Compound & Space group & Method & Remark & Magnetic moment per formula unit [μB] \\
\hline
O$_3$PbZr & #87 & DFT-HSE06 & - & 0.00 \\
Bi$_2$FeGaO$_6$ & #1 & r2SCAN+U & - & 0.00 \\
Al$_2$GaMn$_4$Ta & #139 & DFT-r2SCAN & - & 12.0 \\
AlFe$_8$Ta$_2$Ti & #156 & DFT-r2SCAN & - & 15.09 \\
YIr2In & Fm-3m & DFT-r2SCAN & - & 0.00 \\
ClCsO$_4$ & #125 & DFT-r2SCAN & - & 0.00 \\
IrScZn & #63 & DFT-r2SCAN & - & 0.00 \\
RhSm & #62 & DFT-PBE & 4f moments left out & 0.00 \\
Ba$_2$O$_3$Zn & #15 & r2SCAN0 & - & 0.00 \\
MnFe2Pt2Pd5 & P4mm & DFT-PBEsol & another spin order may be lower & 11.70 \\
CrMnNbNiTi & #8 & DFT-r2SCAN & the magnetic order is undecided & 0.00 \\
Mg$_4$Se$_5$Zn & #82 & r2SCAN+rVV10 & - & 0.00 \\
CoO & #131 & MS0 & doubtful; other calculations of this phase find no net moment & 1.00 \\
Fe3Al & Fm-3m & LDA (VWN) & - & 5.42 \\
CsIRb & #160 & vdW-DF-cx & - & 0.00 \\
CrCuI$_6$Rb$_2$ & #164 & DFT-HSE06 & another spin order may be lower & 3.0 \\
Co3In2B2 & Cmmm & OFR2 & - & 0.47 \\
Pb2(PO4)I & P21/c & DFT-r2SCAN & - & 0.00 \\
VMo & Fd-3m & DFT-r2SCAN & - & 0.00 \\
CuO & #142 & DFT-r2SCAN & - & 0.00 \\
V2SSe3 & Pmm2 & HSE06+D3(BJ) & another spin order may be lower & 2.00 \\
CdMnTe$_2$ & #8 & DFT-r2SCAN & - & 0.00 \\
orthorhombic Ce-Y-Pb compound CeY$_{2}$Pb$_{7}$ & Cmmm, No. 65 & DFT-r2SCAN & - & 1.02 \\
MnNbO$_4$ & #113 & DFT-r2SCAN & - & 0.00 \\